{"formula": "gamma-Ni", "xc": "PBEsol+SOC", "magnetic moment [μB per atom]": 0.60, "lab value": "saturation moment per atom 0.6 μB (bulk value)"}
{"formula": "VRhIr", "sg": "Cmcm", "xc": "r²SCAN", "magnetic moment [μB per atom]": 0.00}
{"formula": "Ce3Ga3Ge2O10S3", "sg": "P-62c", "xc": "GGA-PBEsol", "magnetic moment [μB per atom]": 0.14}
{"formula": "NaSbO3", "sg": "Pm-3m", "xc": "r²SCAN", "magnetic moment [μB per atom]": 0.00}
{"formula": "hafnium zirconium nitride (HfZr5N5)", "sg": "C2/m", "xc": "r²SCAN", "magnetic moment [μB per atom]": 0.00}
{"formula": "Mg4TeSe3", "sg": "R-3m", "xc": "r2SCANh", "magnetic moment [μB per atom]": 0.00}
{"formula": "hafnium zirconium selenide (HfZr3Se6)", "sg": "C2/m", "xc": "r2SCAN+rVV10", "magnetic moment [μB per atom]": 0.00}
{"formula": "Sr5Ge2Bi2", "sg": "Cmce", "xc": "r2SCAN+rVV10", "magnetic moment [μB per atom]": 0.00}